DFT results

Calculations on the neutral Ca vacancy (VCa) in As4 Ca3 Pd4 (space group Immm) (Wyckoff 4j, x = 0.5, y = 0, z = 0.35, calcium-rich growth) with DFT-r2SCAN yield a formation energy of the unrelaxed defect of 3.78 eV and a Δμ_tot of 0.0 μ_B. Calculations on the neutral O vacancy (VO) in silica (SiO2) (space group I-42d) (O-rich) with DFT-r2SCAN yield a formation energy of the unrelaxed defect of 6.77 eV and a Δμ_tot of 0.0 μ_B. With DFT-r2SCAN, we obtain for the neutral Nb vacancy (VNb) in Ga2 Nb3 (space group P4/mbm) (Wyck. 4h, x/a = 0.18, y/b = 0.68, z/c = 0.5, Nb-rich chemical potentials) a formation energy of the unrelaxed defect of 3.91 eV and a Δμ_tot of 0.0 μ_B. With r2SCAN+rVV10, we obtain for the neutral B vacancy (VB) in B1 Cs3 P2 (space group C2/c) (B-rich) a formation energy of the unrelaxed defect of 3.51 eV and a Δμ_tot of 1 μ_B. Calculations on the neutral Sr vacancy (VSr) in O6 Ru2 Sr1 (space group P-31m) (Sr-rich) with DFT-r2SCAN yield a formation energy of the unrelaxed defect of 10.10 eV and a Δμ_tot of 0.0 μ_B. With DFT-r2SCAN, we obtain for the neutral B vacancy (VB) in calcium hexaborate (CaB6O10) (space group P2_1/c) (Wyckoff position 4e at (0.33, 0.55, 0.25), B-rich limit) a formation energy of the unrelaxed defect of 11.06 eV and a Δμ_tot of 1 μ_B. Calculations on a neutral P vacancy in K3Lu(PO4)2 (space group P-3) (P-rich) with DFT-r2SCAN yield a formation energy of the unrelaxed defect of 17.10 eV and a Δμ_tot of 1 μ_B. Calculations on the neutral B vacancy (VB) in dicobalt boride (Co2B) (space group I4/mcm) (B-rich) with DFT-r2SCAN yield a formation energy of the unrelaxed defect of 1.34 eV and a Δμ_tot of 1.2 μ_B.